DFT results

* marcasite-type NiSe₂: GGA-PBEsol cell volume (Z = 2) 103.5 Å³
* Ti₈C₃N₄ (C2/m): r²SCAN cell volume (Z = 2) 310.8 Å³, volume per atom 10.36 Å³
* Cd2Zn3S5 (Cm): r²SCAN+D3(BJ) cell volume 427.1 Å³, number of formula units Z 2
* Co₂Ti₃Sb(PO₄)₆ (P1): r²SCAN+U cell volume (36 atoms) 445.3 Å³